{"compound": "BaCo3N2", "space_group": "#164", "system": "double counting: fixed, bands: pbesol, kelvin: 600", "method": "PBEsol+DMFT at 600 K with a fixed double counting, paramagnetic", "band gap of the paramagnetic state from DMFT [eV]": 0.0, "DMFT mass enhancement 1/Z": 2.19, "γ per formula unit (DMFT) [mJ/(mol K²)]": 91.6, "largest screened local moment along one axis from paramagnetic DMFT [Bohr magnetons]": 0.80, "highest DMFT-calculated instantaneous local moment along the quantization axis [Bohr magnetons]": 1.63}
{"compound": "Mn6N", "space_group": "#12", "method": "PBEsol+DMFT at 600 K with a fixed double counting, paramagnetic", "band gap of the paramagnetic state from DMFT [eV]": 0.0, "highest DMFT-calculated instantaneous local moment along the quantization axis [Bohr magnetons]": 3.65, "largest screened local moment along one axis from paramagnetic DMFT [Bohr magnetons]": 3.46}
{"compound": "TiVN2", "space_group": "#166", "system": "double counting: fixed, bands: r2scan, kelvin: 600", "method": "r²SCAN+DMFT at 600 K with a fixed double counting, paramagnetic", "band gap of the paramagnetic state from DMFT [eV]": 0.0, "largest screened local moment along one axis from paramagnetic DMFT [Bohr magnetons]": 0.55, "highest DMFT-calculated instantaneous local moment along the quantization axis [Bohr magnetons]": 1.85}
{"compound": "Fe5Co4Ge", "space_group": "#12", "method": "PBEsol+DMFT at 600 K with a fixed double counting, paramagnetic", "band gap of the paramagnetic state from DMFT [eV]": 0.0, "highest DMFT-calculated instantaneous local moment along the quantization axis [Bohr magnetons]": 2.70, "largest screened local moment along one axis from paramagnetic DMFT [Bohr magnetons]": 2.46}
{"compound": "MnCo5Ga2", "space_group": "I4/mmm", "method": "r²SCAN+DMFT at 600 K with a fixed double counting, paramagnetic", "band gap of the paramagnetic state from DMFT [eV]": 0.0, "highest DMFT-calculated instantaneous local moment along the quantization axis [Bohr magnetons]": 3.46, "largest screened local moment along one axis from paramagnetic DMFT [Bohr magnetons]": 3.22}
{"compound": "Ti3GaC", "space_group": "Cmcm", "method": "PBEsol+DMFT at 600 K with a fixed double counting, paramagnetic", "band gap of the paramagnetic state from DMFT [eV]": 0.0, "DMFT mass enhancement 1/Z": 1.18, "γ per formula unit (DMFT) [mJ/(mol K²)]": 9.8, "highest DMFT-calculated instantaneous local moment along the quantization axis [Bohr magnetons]": 1.59, "largest screened local moment along one axis from paramagnetic DMFT [Bohr magnetons]": 0.12}
{"compound": "Mg3Mn2O5", "space_group": "R-3m", "system": "double counting: following, bands: pbesol, kelvin: 600", "method": "PBEsol+DMFT at 600 K with no U on the anions, paramagnetic", "band gap of the paramagnetic state from DMFT [eV]": 2.4, "largest screened local moment along one axis from paramagnetic DMFT [Bohr magnetons]": 4.79, "highest DMFT-calculated instantaneous local moment along the quantization axis [Bohr magnetons]": 4.81}
{"compound": "In2Ti2VS6", "space_group": "#162", "system": "j: 0.2, double counting: fixed, bands: pbesol, kelvin: 600", "method": "PBEsol+DMFT at 600 K with J = 0.2 eV and a fixed double counting, paramagnetic", "band gap of the paramagnetic state from DMFT [eV]": 0.0, "DMFT mass enhancement 1/Z": 1.75, "γ per formula unit (DMFT) [mJ/(mol K²)]": 46.9, "largest screened local moment along one axis from paramagnetic DMFT [Bohr magnetons]": 1.04, "highest DMFT-calculated instantaneous local moment along the quantization axis [Bohr magnetons]": 1.86}
{"compound": "Ti2CuIn", "space_group": "#139", "method": "PBEsol+DMFT at 600 K with a fixed double counting, paramagnetic", "band gap of the paramagnetic state from DMFT [eV]": 0.0, "DMFT mass enhancement 1/Z": 1.40, "γ per formula unit (DMFT) [mJ/(mol K²)]": 14.6, "highest DMFT-calculated instantaneous local moment along the quantization axis [Bohr magnetons]": 1.71, "largest screened local moment along one axis from paramagnetic DMFT [Bohr magnetons]": 0.42}
{"compound": "Ru5PdGa6", "space_group": "#71", "method": "PBEsol+DMFT at 600 K with a fixed double counting, paramagnetic", "band gap of the paramagnetic state from DMFT [eV]": 0.0, "DMFT mass enhancement 1/Z": 1.17, "γ per formula unit (DMFT) [mJ/(mol K²)]": 15.7, "highest DMFT-calculated instantaneous local moment along the quantization axis [Bohr magnetons]": 1.44, "largest screened local moment along one axis from paramagnetic DMFT [Bohr magnetons]": 0.11}
{"compound": "Y6CrTe2", "space_group": "#189", "system": "double counting: fixed, bands: r2scan, kelvin: 600", "method": "r²SCAN+DMFT at 600 K with a fixed double counting, paramagnetic", "band gap of the paramagnetic state from DMFT [eV]": 0.0, "DMFT persistent local moment [Bohr magnetons]": 1.79, "DMFT local moment μ_loc (instantaneous) [Bohr magnetons]": 2.82}
{"compound": "BaSm2CoO5", "space_group": "#71", "system": "double counting: fixed, bands: pbesol, kelvin: 600", "method": "PBEsol+DMFT at 600 K with a fixed double counting, paramagnetic", "remark": "4f levels left out; 4f moments left out", "band gap of the paramagnetic state from DMFT [eV]": 2.12, "largest screened local moment along one axis from paramagnetic DMFT [Bohr magnetons]": 2.71, "highest DMFT-calculated instantaneous local moment along the quantization axis [Bohr magnetons]": 2.76}
{"compound": "V3Co3Ga2", "space_group": "#160", "system": "double counting: fixed, bands: pbesol, kelvin: 600", "method": "PBEsol+DMFT at 600 K with a fixed double counting, paramagnetic", "band gap of the paramagnetic state from DMFT [eV]": 0.0, "DMFT mass enhancement 1/Z": 1.63, "γ per formula unit (DMFT) [mJ/(mol K²)]": 29.6, "largest screened local moment along one axis from paramagnetic DMFT [Bohr magnetons]": 0.81, "highest DMFT-calculated instantaneous local moment along the quantization axis [Bohr magnetons]": 2.02}
{"compound": "VRu3Si2", "space_group": "#63", "system": "double counting: fixed, bands: r2scan, kelvin: 300", "method": "r²SCAN+DMFT at 300 K with a fixed double counting, paramagnetic", "band gap of the paramagnetic state from DMFT [eV]": 0.0, "largest screened local moment along one axis from paramagnetic DMFT [Bohr magnetons]": 0.49, "highest DMFT-calculated instantaneous local moment along the quantization axis [Bohr magnetons]": 1.90}
{"compound": "Sc3Co3Ge2As", "space_group": "#189", "system": "double counting: fixed, kelvin: 600", "method": "PBEsol+DMFT at 600 K with a fixed double counting, paramagnetic", "band gap of the paramagnetic state from DMFT [eV]": 0.0, "DMFT mass enhancement 1/Z": 1.40, "γ per formula unit (DMFT) [mJ/(mol K²)]": 19.0, "largest screened local moment along one axis from paramagnetic DMFT [Bohr magnetons]": 0.30, "highest DMFT-calculated instantaneous local moment along the quantization axis [Bohr magnetons]": 1.45}
{"compound": "Ta3Nb2Fe7", "space_group": "#164", "system": "double counting: fixed, bands: r2scan, kelvin: 600", "method": "r²SCAN+DMFT at 600 K with a fixed double counting, paramagnetic", "band gap of the paramagnetic state from DMFT [eV]": 0.0, "largest screened local moment along one axis from paramagnetic DMFT [Bohr magnetons]": 0.65}